Simulation summary

DFT-r2SCAN gives Ba3 Ir4 Zn4 (space group #217) a volume of the conventional unit cell of 493.2 Å³ and a number of formula units Z of 2.